Computed values

* NaGeCl3 [R3c], +2.25% biaxial strain in the (0001) plane, other dimensions held: r2SCAN (remark: without LO-TO splitting) maximum zone-center phonon frequency (no LO-TO splitting) 312 cm⁻¹